{"formula": "Cs₄PtO₄", "sg": "C2/m", "xc": "r2SCAN", "shortest interatomic distance d_min [Å]": 1.941}